[DFT (r2SCAN)] InAlN2 (space group Pmc21): Fröhlich α for holes = 1.3, electron Fröhlich coupling constant = 0.48